Calculated properties

orthorhombic Cd$_{2}$CaO$_{3}$ [Cmmm, no. 65] / GGA-PBEsol / unit-cell volume (12 atoms): 177.4 Å³